Crystal	Symmetry	Case	Method	Remark	Result
LaRuSbO6	P312	-	CHGNet 0.3.0 (machine-learned potential)	without LO-TO splitting	top zone-centre optical mode 547 cm^-1
ordered In0.75Ga0.25N	Cm	O substituting for N, 2a position, fractional coordinates 0.43, 0, 0.1, equilibrated with the crystal's decomposition phases	r2SCAN with HSE06 band edges	further charges may be stable; Its formation energy is below zero at every Fermi level, so either the crystal takes up this defect in bulk, or a competing phase that would limit it isn't listed	formation energy E_f of the defect with charge +1 for a Fermi level at the top of the valence band -1.48 eV; formation energy E_f of the defect with charge 0 for a Fermi level at the top of the valence band -0.47 eV
Y6Al2SiS14	P3	-	DFT-r2SCAN	-	square root of the per-axis mean-square displacement (MSD) of Y at 0 K 0.042 angstrom; square root of the per-axis mean-square displacement (MSD) of Al at 0 K 0.052 angstrom; square root of the per-axis mean-square displacement (MSD) of Si at 0 K 0.047 angstrom; square root of the per-axis mean-square displacement (MSD) of S at 0 K 0.051 angstrom
Au5GaAl	Imma	-	DFT-r2SCAN	-	Drude plasma frequency 5.81 eV; rms Fermi velocity ⟨v_F²⟩^(1/2) 8.66 ×10⁵ m/s; ρ_0λ product 13.4 ×10⁻¹⁶ Ω m²; minimum plasma energy ħω_p 5.71 eV; ħω_p (max) 5.94 eV; resistivity–mean free path product along the best axis 12.8 ×10⁻¹⁶ Ω m²
Ba23Sr6CuO30	P1	-	PBE0	-	calculated band-gap energy 3.29 eV
Y4MnGa12	Im-3m	-	r2SCAN + SOC	-	μ_orb of Mn (spins ∥ a) 0.010 Bohr magnetons
ScSiTe3	R-3	-	r2SCAN+D3(BJ)	-	reciprocal of the direction-averaged inverse hole effective mass 0.318 m0
ordered Pd5Se0.5S3.5	P1	uniaxial strain ∥ [010]: +2%, transverse dimensions constant	DFT-PBEsol	-	electronic density of states near the Fermi level (within about 0.4 eV) 0.441 states/eV per atom; strain energy 4.112 meV/atom; uniaxial stress (tension positive) 3.872 GPa
CoPtNiSi6	P3m1	-	MACE-MPA-0 (machine-learned potential)	-	stiffness matrix element C44 35.73 GPa; ν (Hill average) 0.390; longitudinal wave speed c_L in a polycrystal 5.851 km s⁻¹; polycrystalline shear wave velocity 2.486 km s⁻¹; θ_D^el 345.2 K
BaCu2O4	I4_1/a	-	DFT-r2SCAN	-	ratio of bulk to shear moduli (K/G) 3.63; longitudinal acoustic velocity 5.18 km s⁻¹; transverse sound velocity 2.33 km s⁻¹; mean sound velocity v_m 2.62 km s⁻¹; Debye temperature 330 K; κ_ph,min 0.98 W/m·K
Fe5In	Cmmm	-	DFT-PBEsol	-	heat of formation 0.16 eV/atom
BaYCuTe2Se	Cmcm	-	r2SCAN+rVV10 and r2SCAN	-	conduction-band Fröhlich electron–phonon coupling constant 1.03; polaron binding energy E_pol (electron) 22 meV; polaron effective mass m*_p (electron) 0.56 m0; hole polaron coupling constant (Froehlich alpha) 1.04; polaronic binding energy of a hole 22 meV; m_pol (holes) 0.51 m0